First-principles data

r²SCAN+rVV10 gives orthorhombic InY3S in No. 63 a C44 of 35.7 GPa, a C55 of 44.8 GPa and a C66 of 65.5 GPa.
r²SCAN+rVV10 predicts that the 121Sb Mössbauer spectrum of Tl2ScSbTe4 in P2/m has a Sb isomer shift relative to InSb of -6.52 mm/s, a quadrupole coupling eQV_zz at the Sb site of -1.23 mm/s, a Sb-site Vzz of 2.79 ×10²¹ V/m² and an antimony electric field gradient (EFG) asymmetry parameter of 0.69.
DD-RSH-CAM predicts that Cd2Ge3O8 in C2/m has a theoretical bandgap energy of 4.93 eV.
rVV10 predicts that Ge4SF6 in R3 (at 4.5 GPa) (remark: without LO-TO splitting) has a highest-frequency Γ mode without LO–TO splitting of 421 cm-1.
r²SCAN+rVV10 predicts that triclinic C7H9ClN4O2 in No. 2 has a dNN(C–H) of 1.09 Å, a dNN(O–N) of 1.23 Å, a dNN(C–N) of 1.30 Å, a shortest C–C bond length of 1.40 Å and a dNN(C–Cl) of 1.73 Å.
HISS predicts that orthorhombic AgCuNi in No. 74 (under an applied pressure of 4.5 GPa) has a theoretical bandgap energy of 0.00 eV.
r²SCAN+U gives orthorhombic MoY2O5 in No. 62 an effective mass of holes in the b direction of 2.3 m₀, a hole mass parallel to the c-axis of 3.0 m₀ and a hole effective mass along a of 9.5 m₀.
DFT (PBEsol) gives a neutral rhodium vacancy in rhombohedral Rh3Ca2As in No. 166 (24-atom simulation cell, with respect to the elemental phases) an E_form of 1.23 eV.
DFT (r2SCAN) gives orthorhombic AlAg in No. 59 an interband part of Im ε(ω) at a photon energy of 3 eV of 15 and an interband part of Im ε(ω) at a photon energy of 5 eV of 3.2.
r²SCAN+U predicts that Rb2KCrF6 in Fm-3m has a Weiss constant θ of -0.93 K.
r²SCAN+D3(BJ)-ATM gives AcHO2 in P21/m a theoretical direct gap Eg,dir of 3.946 eV.
DFT (r2SCAN) predicts that monoclinic RaLi4B2N4 in No. 15 has a formation energy per atom of -1.02 eV per atom.